r2SCAN gives Heusler ScPt$_{2}$In a volumetric mass density of 13.01 g/cm^3, a cohesive energy per atom of 5.46 eV per atom and a DOS(E$_{F}$) of 0.429 per eV per atom.
r2SCAN gives Pd$_{3}$Sb (#59) (remark: elastically unstable) a volumetric mass density of 11.3 g/cm^3.
r2SCAN predicts that Nb4Fe3CoSb4 (P-43m) has a volumetric mass density of 8.65 g/cm^3, a ΔE vs. competing phases of 47 meV atom⁻¹, a cohesive energy per atom of 4.79 eV per atom and a DOS(E$_{F}$) of 0.57 per eV per atom.
r2SCAN gives non-crystalline Co$_{67}$B$_{26}$Zr$_{7}$ (remark: a learned potential made the glass) a gravimetric density of 8.001 g/cm^3 and a formation energy E$_{f}$ of -0.087 eV per atom.
r2SCAN predicts that Al3In2NAs4 (Imm2) has a volumetric mass density of 4.739 g/cm^3, a mean nearest-neighbor separation of 2.325 Å, a lattice parameter along the a axis of 3.901 Å, a unit-cell parameter b of 20.13 Å, a unit cell dimension c of 5.571 Å and an avg. NN distance (In) of 2.224 Å.
r2SCAN predicts that Sm2RhGe2 (C2/m) has a volumetric mass density of 8.42 g/cm^3, a ΔE vs. competing phases of -2 meV atom⁻¹ and a DOS(E$_{F}$) of 0.43 per eV per atom.
r2SCAN+rVV10 predicts that 43.5ZrO$_{2}$-18.4Ta$_{2}$O$_{5}$-17.7Al$_{2}$O$_{3}$-20.4HfO$_{2}$ glass (mol%) (remark: a learned potential made the glass) has a gravimetric density of 6.496 g/cm^3, a Young's modulus of 125.978 GPa, a cation coordination number (mean) of 5.842, an average bond length of 2.023 Å and a formation energy E$_{f}$ of -3.362 eV per atom.
r2SCAN predicts that HfCo$_{3}$B (#221) has a volumetric mass density of 10.89 g/cm^3, a mean nearest-neighbor separation of 2.069 Å, a lattice parameter along the a axis of 3.822 Å and an average of the 2 shortest interatomic distances from the Co site of 1.911 Å.